monoclinic LuScSi2O7 (C2) by LDA -> ΔH_mix relative to Sc2Si2O7 (C2/m) and Lu2Si2O7 (C2/m) 0.076 meV per atom